DFT results

CuInSe2 (space group P-4m2); PET-OMat-S (machine-learned potential); conventional cell volume: 101.4 Å³; number of atoms in the cell: 4
tetragonal Cs2MnBr5 (space group I4mm); r2SCAN+U+rVV10; conventional cell volume (Z = 2): 597.6 Å³